monoclinic Sc<sub>6</sub>S<sub>2</sub>Se<sub>2</sub>Te<sub>5</sub> [C2/m]; r2SCAN+D3(BJ); unit cell volume (30 atoms) 812.9 Å³; volume per atom 27.10 Å³
tetragonal MnLi<sub>6</sub>O<sub>4</sub> [P4<sub>2</sub>/nmc]; PBE+U; unit cell volume 209.4 Å³; number of formula units Z 2; volume per atom 9.520 Å³
monoclinic WSrBa<sub>2</sub>S<sub>6</sub> [C2/m]; PBEsol; unit cell volume (20 atoms) 515.7 Å³; volume per atom 25.78 Å³
orthorhombic InFeNa<sub>2</sub>O<sub>4</sub> [Pmm2]; r2SCAN; unit cell volume 115.0 Å³; number of atoms in the cell 8
trigonal Zn<sub>2</sub>Ag<sub>2</sub>Pb<sub>3</sub>P<sub>4</sub> [P-3m1]; PET-OMat-S (machine-learned potential); unit cell volume (11 atoms) 245.5 Å³
orthorhombic Cd<sub>6</sub>ZnS<sub>7</sub>HCl [Pmn2<sub>1</sub>]; r2SCAN; unit cell volume (32 atoms) 768.3 Å³
CuAu-ordered AlGaAs<sub>2</sub> [P-4m2]; LDA; unit cell volume 89.43 Å³; number of formula units Z 1
monoclinic AlScGaInO<sub>6</sub> [Cm]; MACE-MPA-0 (machine-learned potential); unit cell volume (20 atoms) 236.4 Å³